First-principles data

Within r2SCAN shifted to the HSE06 gap, RbSe2IO8 (C2/m) is found to have a refractive index at 589 nm at 27° to the c axis of 1.72, a RI at 589 nm (along b) of 2.03 and a 589 nm refractive index along an indicatrix axis inclined at 55° to a of 2.06.